First-principles data

With r2SCAN, we obtain for monoclinic Ca₂YNi₄Ga₂ (No. 12) a gallium electric field gradient (Vzz) of 10.4 ×10²¹ V/m², a gallium electric field gradient (EFG) asymmetry parameter of 0.25, an abs(CQ) for Ga of 43.1 MHz and a maximum gallium nuclear quadrupole resonance (NQR) frequency of 21.7 MHz.

Calculations on tetragonal Mg₂Co₂Ge (No. 127) with r2SCAN yield a magnesium electric field gradient (Vzz) of 1.83 ×10²¹ V/m², a magnesium electric field gradient (EFG) asymmetry parameter of 0.05, an abs(CQ) for Mg of 8.81 MHz, a maximum magnesium nuclear quadrupole resonance (NQR) frequency of 2.64 MHz, a cobalt electric field gradient (Vzz) of 5.95 ×10²¹ V/m² and a cobalt electric field gradient (EFG) asymmetry parameter of 0.66.

With r2SCAN, we obtain for orthorhombic Ba₂ZnSi₃ (No. 69) a zinc electric field gradient (Vzz) of 5.30 ×10²¹ V/m², a zinc electric field gradient (EFG) asymmetry parameter of 0.09, an abs(CQ) for Zn of 15.6 MHz and a maximum zinc nuclear quadrupole resonance (NQR) frequency of 4.68 MHz.

Calculations on orthorhombic RbHgPuSe₃ (No. 63) with r2SCAN+rVV10 yield a rubidium electric field gradient (Vzz) of 0.91 ×10²¹ V/m², an abs(CQ) for Rb of 2.93 MHz and a maximum rubidium nuclear quadrupole resonance (NQR) frequency of 1.50 MHz.

Calculations on hexagonal Ba₃Sr₃AuIn₂ (No. 189) with r2SCAN yield a barium electric field gradient (Vzz) of 9.78 ×10²¹ V/m², a barium electric field gradient (EFG) asymmetry parameter of 0.66, an abs(CQ) for Ba of 55.8 MHz, a maximum barium nuclear quadrupole resonance (NQR) frequency of 29.9 MHz, an indium electric field gradient (Vzz) of 17.7 ×10²¹ V/m² and an indium electric field gradient (EFG) asymmetry parameter of 0.00.

With r2SCAN, we obtain for tetragonal Ag₂BeGeS₄ (No. 82) a beryllium electric field gradient (Vzz) of 0.006 ×10²¹ V/m², a beryllium electric field gradient (EFG) asymmetry parameter of 0.00, an abs(CQ) for Be of 0.0080 MHz, a maximum beryllium nuclear quadrupole resonance (NQR) frequency of 0.004 MHz, a germanium electric field gradient (Vzz) of -0.30 ×10²¹ V/m² and a germanium electric field gradient (EFG) asymmetry parameter of 0.00.

With r2SCAN, we obtain for orthorhombic NbMo₂B₄ (No. 71) a niobium electric field gradient (Vzz) of 2.88 ×10²¹ V/m², a niobium electric field gradient (EFG) asymmetry parameter of 0.10, an abs(CQ) for Nb of 22.3 MHz, a maximum niobium nuclear quadrupole resonance (NQR) frequency of 3.71 MHz, a molybdenum electric field gradient (Vzz) of 3.46 ×10²¹ V/m² and a molybdenum electric field gradient (EFG) asymmetry parameter of 0.03.

With r2SCAN+U+rVV10, we obtain for hexagonal K₃Mo₂Br₉ (No. 176) a molybdenum electric field gradient (Vzz) of -0.037 ×10²¹ V/m², a molybdenum electric field gradient (EFG) asymmetry parameter of 0.91, an abs(CQ) for Mo of 0.020 MHz and a maximum molybdenum nuclear quadrupole resonance (NQR) frequency of 0.005 MHz.

With r2SCAN, we obtain for rhombohedral Sc₂Zn₁₅In₂ (No. 166) a scandium electric field gradient (Vzz) of 0.62 ×10²¹ V/m², a scandium electric field gradient (EFG) asymmetry parameter of 0.00, an abs(CQ) for Sc of 3.31 MHz, a maximum scandium nuclear quadrupole resonance (NQR) frequency of 0.710 MHz, an indium electric field gradient (Vzz) of -8.60 ×10²¹ V/m² and an indium electric field gradient (EFG) asymmetry parameter of 0.00.

With r2SCAN, we obtain for monoclinic TlCoTiS₃ (No. 11) a thallium electric field gradient (Vzz) of 10.6 ×10²¹ V/m², a thallium electric field gradient (EFG) asymmetry parameter of 0.89, a cobalt electric field gradient (Vzz) of 1.89 ×10²¹ V/m², a cobalt electric field gradient (EFG) asymmetry parameter of 0.81, an abs(CQ) for Co of 19.2 MHz and a maximum cobalt nuclear quadrupole resonance (NQR) frequency of 3.83 MHz.

Calculations on trigonal Ca₂N (No. 164) with r2SCAN+rVV10 yield a calcium electric field gradient (Vzz) of 0.69 ×10²¹ V/m², a calcium electric field gradient (EFG) asymmetry parameter of 0.00, an abs(CQ) for Ca of 0.680 MHz, a maximum calcium nuclear quadrupole resonance (NQR) frequency of 0.146 MHz, a nitrogen electric field gradient (Vzz) of 1.31 ×10²¹ V/m² and a nitrogen electric field gradient (EFG) asymmetry parameter of 0.00.

With r2SCAN, we obtain for LiBa2GaO4 (P21/m) a lithium electric field gradient (Vzz) of 0.40 ×10²¹ V/m², a lithium electric field gradient (EFG) asymmetry parameter of 0.11, an abs(CQ) for Li of 0.386 MHz, a maximum lithium nuclear quadrupole resonance (NQR) frequency of 0.193 MHz, a gallium electric field gradient (Vzz) of -2.43 ×10²¹ V/m² and a gallium electric field gradient (EFG) asymmetry parameter of 0.04.